At the PET-MAD-S 1.6 (machine-learned potential) level, IrAsTe (Pca2_1) shows an E_f of -0.51 eV per atom.
At the r²SCAN level, Pd2AuAl3 (P4/mmm) shows an E_f of -0.70 eV per atom.